Compound	Space group	Theory	Cell volume V [Å³]	Number of atoms in the cell
ZnAl2SnN4	#6	DFT-LDA	92.50	8